formula; symmetry; functional; 5 nm particle formation energy from slabs optimized with a machine learning potential rather than DFT [eV per atom]
CaMo₂As₂; P6̄m2; r²SCAN, with faces that a learned potential relaxed and DFT didn't; -0.411
Fe₂Co₂Al₇; C2/m; r²SCAN, with faces that a learned potential relaxed and DFT didn't; -0.094